DFT results

crystal	functional	hole barrier from the first layer into the second [eV]	calculated first layer's gap [eV]	calculated second layer's gap [eV]
KTa0.25Nb0.75O3/KNb0.75Sb0.25O3 interface (substrate: SrZr0.5Ti0.5O3(001))	a dielectric-dependent hybrid with spin–orbit coupling	0.141	2.997	3.150